{"formula": "monoclinic C₆H₄N₁₀S₂Zn", "sg": "C2/c, #15", "xc": "r2SCAN+rVV10", "mean Bader basin volume V_Bader of Zn [Å³]": 11.6, "mean Bader basin volume V_Bader of C [Å³]": 9.0, "mean Bader basin volume V_Bader of N [Å³]": 14.1, "mean Bader basin volume V_Bader of H [Å³]": 5.2, "mean Bader basin volume V_Bader of S [Å³]": 30.2}